Computed values

Within HSEsol, Co3 Cu1 Nb1 Ta1 in #160 (remark: doubtful: a missing or small moment may come from starting with too little spin, or none) is found to have a unit cell volume (hexagonal axes) of 220.9 Å³ and a number of atoms in the cell of 18.
La1 Ni1 Sn1 in #12 was studied in DFT-r2SCAN, where its unit cell volume (12 atoms) equals 280.6 Å³.
Within GFN1-xTB (tight binding), cubic BAs in #216 is found to have a unit cell volume of 104.5 Å³ and a number of atoms in the cell of 8.
scheelite-type HfGeO4 was studied in HSEsol, where its unit cell volume (24 atoms) equals 241.9 Å³ and its volume per atom equals 10.08 Å³.
rock-salt CsCl in #225 was studied in DFT-PBEsol, where its unit cell volume equals 328.0 Å³ and its number of formula units Z equals 4.
Within optB86b-vdW, Ga4 Sb3 Se4 in #149 is found to have a unit cell volume of 649.0 Å³ and a number of formula units Z of 2.
UV2O8 in C2/m was studied in DFT-r2SCAN, where its unit cell volume (44 atoms) equals 566.3 Å³ and its volume per atom equals 12.87 Å³.
ordered Zr0.5Ti1.5Mn in #123 was studied in DFT-PBEsol, where its unit cell volume equals 89.55 Å³ and its number of atoms in the cell equals 6.
Within BEEF-vdW, Bi1 Cd1 Zn3 in #11 is found to have a unit cell volume of 214.6 Å³ and a number of atoms in the cell of 10.
Within HSE12s, Gd3 Hf1 O1 in #115 is found to have a unit cell volume (5 atoms) of 119.4 Å³ and a volume per atom of 23.87 Å³.
Within DFT-PBEsol, ZnGa3 in Pm-3m is found to have a unit cell volume (Z = 1) of 67.12 Å³.
Within DFT-r2SCAN, Bi4Au2O9 in P-421c is found to have a unit cell volume of 463.2 Å³ and a number of atoms in the cell of 30.
Mo1 N4 Nb3 in #187 was studied in rev-vdW-DF2, where its unit cell volume (8 atoms) equals 83.76 Å³.
Nb9 Zr2 in #12 was studied in DFT-r2SCAN, where its unit cell volume equals 414.4 Å³, its number of atoms in the cell equals 22 and its volume per atom equals 18.84 Å³.
Within r2SCAN+rVV10, F7 O1 P1 in #4 is found to have a unit cell volume of 237.1 Å³ and a number of atoms in the cell of 18.
Ge5 S1 Te4 in #139 was studied in PET-OMat-S (machine-learned potential), where its unit cell volume equals 519.3 Å³ and its number of formula units Z equals 2.